DFT results

1. rock-salt ZrN [Fm-3m]: r²SCAN minimum Zr–N interatomic distance 2.29 Å